Computed values

According to DFT-HSE06, Sr3WN4 (Pmn21) has a theoretical least direct gap of 3.26 eV, a theoretical band gap with spin-orbit coupling of 3.13 eV and a theoretical least direct gap with spin-orbit coupling of 3.25 eV. At the DFT-HSE06 level, Y4Ga2O9 (P21/c) shows a theoretical least direct gap of 5.33 eV and a theoretical band gap with spin-orbit coupling of 5.32 eV.